DFT results

YNbO4 in P2/c; CAM-B3LYP; computed band gap: 8.19 eV; vs measured: YNbO4 (C2/c): band gap 4.1 eV
SrIn₂Te₂Se₂ in Cccm; r2SCAN+rVV10; nearest neighbours (In–Se): 2.62 Å; nearest neighbours (In–Te): 2.76 Å; nearest neighbours (Sr–Te): 3.37 Å
Cu₂MgSiSe₄ in I4̄2m, n-type conduction; r2SCAN + SOC; highest power factor over relaxation time (300 K): 2.5 ×10¹⁰ W/(m K² s); highest power factor over relaxation time (600 K): 9.6 ×10¹⁰ W/(m K² s); highest power factor over relaxation time (900 K): 22 ×10¹⁰ W/(m K² s)
IrP₃O₉ in Cc; DFT (r2SCAN); energy above hull: 7 meV/atom; cohesive energy: 5.23 eV/atom; density: 4.53 g/cm³; formation energy with spin-orbit coupling: -1.942 eV/atom